CrTaF$_{6}$ (Fm-3m) by GGA-PBEsol -> unit cell volume (Z = 4) 555.6 Å³
BS (P63mc) by r2SCAN+rVV10 -> unit cell volume (4 atoms) 46.93 Å³
Zr$_{6}$TiTe$_{2}$ (P-62m) by LDA -> unit cell volume 187.5 Å³, number of atoms in the cell 9, volume per atom 20.83 Å³
LuScTa$_{2}$N$_{4}$O$_{2}$ (Fmm2) by GGA-PBEsol -> unit cell volume (Z = 4) 470.6 Å³, volume per atom 11.77 Å³
VMoIr$_{6}$ (Fm-3m) by GGA-PBEsol -> unit cell volume (32 atoms) 447.6 Å³
Cu$_{4}$Si$_{3}$ (Amm2) by r²SCAN -> unit cell volume (Z = 22) 2133 Å³
Bi2GeS (I-42d) by r²SCAN -> unit cell volume 549.4 Å³, number of atoms in the cell 16
Ag$_{7}$Sn (Fmmm) by r2SCAN+SOC -> unit cell volume (32 atoms) 575.3 Å³, volume per atom 17.98 Å³
VReF6 (P4/m) by r2SCAN+U -> unit cell volume 122.3 Å³, number of atoms in the cell 8, volume per atom 15.29 Å³
AuMn (Pm-3m) by BLYP (remark: not the ground state) -> unit cell volume 34.85 Å³, number of atoms in the cell 2
Sc$_{2}$Cu$_{3}$Ga (R-3m) by PET-OMat-S (machine-learned potential) -> unit cell volume (hexagonal axes, 18 atoms) 281.4 Å³
Ba$_{4}$Co$_{2}$P$_{3}$Cl$_{3}$ (C2/m) by GGA-PBEsol -> unit cell volume 672.5 Å³, number of atoms in the cell 24